compound & space group & method & superconducting gap [meV] & London penetration depth [nm] & coherence length [nm] & Sommerfeld coefficient with phonon enhancement [mJ/(K² mol of formula units)] & states of both spins at Fermi level [per eV per atom] & plasma energy [eV] \\
\hline
YScPd & Pnma & r²SCAN & 0.075 & 110 & 400 & 10 & 0.99 & 2.2 \\
trigonal ditantalum nitride & #162 & r²SCAN & 0.052 & 58 & 1500 & 2.9 & 0.29 & 4.0 \\